Simulation summary

MoHf2 (I4/mmm) by r2SCAN => density of states within about 0.2 eV of the Fermi energy 1.260 states/eV per atom, average Fermi velocity 3.612 10⁵ m/s
CdZn4S5 (R3m) by LDA => direction-averaged hole mass m_h (harmonic mean) 0.487 m_0
yavapaiite-type BaZrP2O8, hole-type charge carriers by r2SCAN with spin–orbit coupling => thermopower at 900 K for a doping level of 1e+18 cm⁻³ 835 μV K⁻¹, thermopower at 900 K for a doping level of 1e+19 cm⁻³ 637 μV K⁻¹, thermopower at 900 K for a doping level of 1e+20 cm⁻³ 438 μV K⁻¹, thermopower at 900 K for a doping level of 1e+21 cm⁻³ 243 μV K⁻¹
BiGdO3 (Cm) by r2SCAN => hole band mass in a direction inclined at 18° to [001] 2.1 m_0, effective mass of holes at 18° to the bc-plane normal 4.0 m_0, effective mass of holes in the b direction 11 m_0